DFT results

Crystal  Symmetry  Functional  Remark  Result
tetragonal InGa2AlSb4  I-4  HSE06  -  volume of the conventional unit cell 487.4 Å³; number of formula units Z 2; volume per atom 30.46 Å³
protoenstatite (MgSiO3)  -  rigid-ion Morse (force field)  -  volume of the conventional unit cell 441.2 Å³; number of formula units Z 8
tetragonal ScRhIn4Ga  P4/mmm  r²SCAN  -  volume of the conventional unit cell (Z = 1) 146.0 Å³; volume per atom 20.85 Å³
Ca2FeIrO6  P21/c  r2SCANh  -  volume of the conventional unit cell (Z = 2) 225.4 Å³; volume per atom 11.27 Å³
tetragonal SrRhCoAs2  I-4m2  HSE06  -  volume of the conventional unit cell 186.4 Å³; number of formula units Z 2
orthorhombic La2CuSbSe4S  Pnma  r2SCAN+rVV10  -  volume of the conventional unit cell 872.3 Å³; number of formula units Z 4
orthorhombic SiSSe  Cmmm  LDA  -  volume of the conventional unit cell 278.2 Å³; number of formula units Z 4
CoFeNi6  Cmmm  MEAM (force field)  -  volume of the conventional unit cell 355.7 Å³; number of formula units Z 4
PdCuZnIn  F-43m  r²SCAN  -  volume of the conventional unit cell (Z = 4) 243.4 Å³; volume per atom 15.21 Å³
Mn2Cr6Co  Immm  PBEsol  -  volume of the conventional unit cell (18 atoms) 197.1 Å³
monoclinic Ti3IrSi4  Pm  LDA  -  volume of the conventional unit cell (8 atoms) 111.1 Å³; volume per atom 13.89 Å³
hexagonal Ti3Ir2Ga3  P-62m  r²SCAN  -  volume of the conventional unit cell (8 atoms) 125.8 Å³; volume per atom 15.72 Å³
rhombohedral CsO3I  R3m  SevenNet-0 (machine-learned potential)  -  volume of the conventional unit cell (hexagonal axes) 328.2 Å³; number of atoms in the cell 15
Fe2Pd4GeSi  P4/mmm  LDA  not the ground state  volume of the conventional unit cell 104.8 Å³; number of formula units Z 1; volume per atom 13.10 Å³
rhombohedral MoRu3Si4  R3  r²SCAN  -  volume of the conventional unit cell (hexagonal axes, 24 atoms) 319.1 Å³
orthorhombic Sc2Hf3Ti7N12  Cmmm  r²SCAN  -  volume of the conventional unit cell (48 atoms) 497.8 Å³